* CaHfTi2O7 (P-1), Pm replacing Ca (Pm_Ca), Wyckoff position 2i (0.25, 0.5, 0.5), at the chemical potential limit that most favours the defect: r2SCAN with HSE06 band edges (remark: further charges may be stable) formation energy with Fermi level in mid gap -1.70 eV
* Fe7Pt (Pmmm), with the lattice vectors of Fe7Ni: OFR2 density of states within about 0.2 eV of the Fermi level 0.633 states/eV per atom, spin polarisation near the Fermi level -18.08 %, largest spin moment on one atom 2.790 μB
* Zr2InBi2 (P4/mbm): r2SCAN+rVV10 mean Bader charge (Zr) 1.23 e, mean Bader charge (In) -0.41 e, mean Bader charge (Bi) -1.02 e
* scheelite-type BaMoO4 (I4_1/a), H interstitial defect (H_i), optimal growth conditions for forming the defect: r2SCAN with HSE06 band edges (remark: further charges may be stable) formation energy with Fermi level at valence band top (charge +1) -2.02 eV, formation energy with Fermi level at valence band top (charge 0) 2.35 eV, formation energy with Fermi level at valence band top (charge -1) 6.62 eV
* Ba3Ir4Sn16 (I4/mmm): DFT (r2SCAN) states at the Fermi level per eV per atom of its element (Ba 5d) 0.32, states at the Fermi level per eV per atom of its element (Ir 5d) 0.47, states at the Fermi level per eV per atom of its element (Sn 5s) 0.065, states at the Fermi level per eV per atom of its element (Sn 5p) 0.43
* glassy Te33.33O66.67 (at.%), Cu interstitial defect (Cu_i): hybrid DFT (HSE06) (remark: this method missed its lab check; a learned potential made the glass) standard deviation over sites of the vertical level above valence band (charge +2 to +1) 0.27 eV, standard deviation over sites of the vertical level above valence band (charge +1 to +2) 0.21 eV, standard deviation over sites of the vertical level above valence band (charge 0 to +1) 0.45 eV, standard deviation over sites of the vertical level above valence band (charge 0 to -1) 0.49 eV, standard deviation over sites of the vertical level above valence band (charge -1 to 0) 0.33 eV
* LiZnAsO4·H2O (Pna21): DFT (r2SCAN) electron Frohlich coupling 2.77, electron polaron binding 155 meV, electron polaron mass 0.85 m_e, hole Frohlich coupling 10.6, mean longitudinal polar phonon 54 meV
* NbP (0001) (P-6m2), terminated by Nb over P: DFT (r2SCAN) work function 4.44 eV